DFT results

## In2STe2 (space group Imm2)
r²SCAN+rVV10 results
highest phonon frequency: 359 cm-1
highest longitudinal phonon frequency at gamma: 359 cm-1
mean phonon frequency: 130 cm-1
Debye temperature of the mean phonon frequency: 249 K
widest phonon gap: 124 cm-1
zero point energy: 24.2 meV/atom

## potassium sodium oxide KNaO (space group P4/nmm)
r2SCAN results
highest phonon frequency: 430 cm-1
highest longitudinal phonon frequency at gamma: 430 cm-1
mean phonon frequency: 204 cm-1
Debye temperature of the mean phonon frequency: 392 K
widest phonon gap: 0 cm-1
zero point energy: 38.0 meV/atom

## Ti2Nb2C3 (space group C2/m)
r2SCAN results
highest phonon frequency: 692 cm-1
mean phonon frequency: 398 cm-1
Debye temperature of the mean phonon frequency: 764 K
widest phonon gap: 135 cm-1
zero point energy: 74.1 meV/atom
isochoric specific heat at 298 K: 0.400 J/(g K)

## strontium magnesium bismuth antimonide SrMg2BiSb (space group P3m1)
r²SCAN+rVV10 results
highest phonon frequency: 274 cm-1
highest longitudinal phonon frequency at gamma: 257 cm-1
mean phonon frequency: 140 cm-1
Debye temperature of the mean phonon frequency: 269 K
widest phonon gap: 33 cm-1
zero point energy: 26.1 meV/atom

## barium strontium rhodium oxide Ba3SrRhO6 (space group R-3c)
r2SCAN results
remark: may be too low, without LO-TO splitting
highest phonon frequency: 531 cm-1

## strontium antimonide SrSb (space group P-62m)
r²SCAN+rVV10 results
remark: may be too low, without LO-TO splitting
highest phonon frequency: 171 cm-1

## lanthanum iron gallium oxide La2FeGaO6 (space group P2_1/c)
r²SCAN+U results
highest phonon frequency: 689 cm-1
mean phonon frequency: 309 cm-1
Debye temperature of the mean phonon frequency: 593 K
widest phonon gap: 39 cm-1
zero point energy: 57.5 meV/atom
isochoric specific heat at 298 K: 0.406 J/(g K)

## potassium copper arsenide K5CuAs2 (space group P6_3/mmc)
r²SCAN+rVV10 results
remark: has imaginary modes
highest phonon frequency: 287 cm-1

## monoclinic strontium aluminate
r2SCAN results
highest phonon frequency: 938 cm-1
highest longitudinal phonon frequency at gamma: 938 cm-1
mean phonon frequency: 427 cm-1
Debye temperature of the mean phonon frequency: 818 K
widest phonon gap: 35 cm-1
zero point energy: 79.3 meV/atom

## Zr-Mn compound ZrMn2 (space group P6_3/mmc)
r2SCAN results
highest phonon frequency: 309 cm-1
mean phonon frequency: 180 cm-1
Debye temperature of the mean phonon frequency: 344 K
widest phonon gap: 0 cm-1
zero point energy: 33.4 meV/atom
isochoric specific heat at 298 K: 0.348 J/(g K)

## titanium hydrogen phosphate (space group P2_1/c)
r²SCAN+rVV10 results
highest phonon frequency: 3609 cm-1
highest longitudinal phonon frequency at gamma: 3609 cm-1
mean phonon frequency: 688 cm-1
Debye temperature of the mean phonon frequency: 1319 K
widest phonon gap: 2139 cm-1
zero point energy: 127.9 meV/atom

## barium nickel cobalt oxide BaNiCo3O8 (space group R-3m)
r²SCAN+U results
remark: may be too low, without LO-TO splitting
highest phonon frequency: 665 cm-1

## F6SiV (space group R-3)
r²SCAN+U results
highest phonon frequency: 849 cm-1
highest longitudinal phonon frequency at gamma: 849 cm-1
mean phonon frequency: 380 cm-1
Debye temperature of the mean phonon frequency: 730 K
widest phonon gap: 114 cm-1
zero point energy: 70.8 meV/atom

## Ag2CuS4Sb (space group I-42m)
r2SCAN results
remark: may be too low, without LO-TO splitting
highest phonon frequency: 344 cm-1

## thallium scandium selenide TlScSe2 (space group R-3m)
r²SCAN+rVV10 results
highest phonon frequency: 296 cm-1
highest longitudinal phonon frequency at gamma: 296 cm-1
mean phonon frequency: 125 cm-1
Debye temperature of the mean phonon frequency: 239 K
widest phonon gap: 0 cm-1
zero point energy: 23.2 meV/atom

## CsF7Rb2Si (space group P4/mbm)
r2SCAN results
highest phonon frequency: 786 cm-1
highest longitudinal phonon frequency at gamma: 781 cm-1
mean phonon frequency: 270 cm-1
Debye temperature of the mean phonon frequency: 517 K
widest phonon gap: 151 cm-1
zero point energy: 50.2 meV/atom

## BBaF2InO3 (space group P6_3/m)
r2SCAN results
highest phonon frequency: 1354 cm-1
highest longitudinal phonon frequency at gamma: 1354 cm-1
mean phonon frequency: 390 cm-1
Debye temperature of the mean phonon frequency: 749 K
widest phonon gap: 337 cm-1
zero point energy: 72.6 meV/atom

## CaFeTeO6 (space group P-31c)
r²SCAN+U results
remark: Force constants that were fitted to randomly displaced supercells do give a clearly imaginary mode, which these waves may have missed
highest phonon frequency: 735 cm-1
highest longitudinal phonon frequency at gamma: 735 cm-1
mean phonon frequency: 380 cm-1
Debye temperature of the mean phonon frequency: 728 K
widest phonon gap: 24 cm-1
zero point energy: 70.6 meV/atom

## barium copper oxide Ba2CuO3 (space group Immm)
r2SCAN results
highest phonon frequency: 536 cm-1
highest longitudinal phonon frequency at gamma: 536 cm-1
mean phonon frequency: 227 cm-1
Debye temperature of the mean phonon frequency: 436 K
widest phonon gap: 0 cm-1
zero point energy: 42.3 meV/atom

## Ag2CdSe2SiTe2 (space group C2)
r²SCAN+rVV10 results
highest phonon frequency: 413 cm-1
highest longitudinal phonon frequency at gamma: 413 cm-1
mean phonon frequency: 136 cm-1
Debye temperature of the mean phonon frequency: 261 K
widest phonon gap: 147 cm-1
zero point energy: 25.3 meV/atom

## Sc3GeN (space group P4/mbm)
r2SCAN results
highest phonon frequency: 513 cm-1
mean phonon frequency: 249 cm-1
Debye temperature of the mean phonon frequency: 478 K
widest phonon gap: 44 cm-1
zero point energy: 46.4 meV/atom
isochoric specific heat at 298 K: 0.489 J/(g K)

## MnO6SnTe (space group P-31c)
r²SCAN+U results
highest phonon frequency: 698 cm-1
highest longitudinal phonon frequency at gamma: 698 cm-1
mean phonon frequency: 382 cm-1
Debye temperature of the mean phonon frequency: 732 K
widest phonon gap: 55 cm-1
zero point energy: 71.0 meV/atom

## platinum indium gallium oxide PtIn6Ga2O8 (space group Fm-3m)
r2SCAN results
highest phonon frequency: 626 cm-1
mean phonon frequency: 283 cm-1
Debye temperature of the mean phonon frequency: 542 K
widest phonon gap: 26 cm-1
zero point energy: 52.6 meV/atom
isochoric specific heat at 298 K: 0.308 J/(g K)

## Cu2GeO3 (space group Imm2)
r2SCAN results
remark: has imaginary modes; may be too low, without LO-TO splitting
highest phonon frequency: 746 cm-1